Computed values

We ran PBE on PdAu [R-3m] and found that its volume of the unit cell (hexagonal axes) is 99.48 Å³ and its number of atoms in the cell is 6.

When MgCdSe2 [I-42d] is calculated with SevenNet-l3i5+D3(BJ) (machine-learned potential), the volume of the unit cell (16 atoms) is 437.0 Å³.

When wurtzite-stannite Cu2MgSiSe4 is calculated with r2SCAN+rVV10, the volume of the unit cell (16 atoms) is 347.0 Å³ and the volume per atom is 21.69 Å³.

When Sb6SeTe8 [P3m1] is calculated with r2SCAN+rVV10, the volume of the unit cell is 482.9 Å³ and the number of atoms in the cell is 15.

When monoclinic Y2O3 [C2/m] is calculated with PBEsol, the volume of the unit cell is 404.4 Å³ and the number of formula units Z is 6.

When Ca2Hg5In [No. 59] is calculated with r2SCAN, the volume of the unit cell is 390.6 Å³, the number of atoms in the cell is 16 and the volume per atom is 24.41 Å³.

We ran PBE on BaHo2NiO5 [Immm] and found that its volume of the unit cell is 247.0 Å³ and its number of atoms in the cell is 18.

When B2 CsH is calculated with MACE-MPA-0 (machine-learned potential), the volume of the unit cell is 56.93 Å³, the number of formula units Z is 1 and the volume per atom is 28.46 Å³.

When NaB3O5 [No. 9] is calculated with PBE, the volume of the unit cell is 478.4 Å³ and the number of formula units Z is 4.

When MgGeP2 [I-42d] is calculated with PBEsol, the volume of the unit cell (16 atoms) is 350.6 Å³.

We ran PBEsol on RuNi5Al6 [No. 65] and found that its volume of the unit cell is 288.0 Å³, its number of atoms in the cell is 24 and its volume per atom is 12.00 Å³.

We ran HSE06 on Ba3SrAsBiO [Imm2] and found that its volume of the unit cell is 474.9 Å³, its number of atoms in the cell is 14 and its volume per atom is 33.92 Å³.